First-principles data

[r2SCAN] hexagonal Er₂Mn₁₂P₇ (P6̄): maximum atomic-sphere spin moment excluding 4f moments = 3.71 μB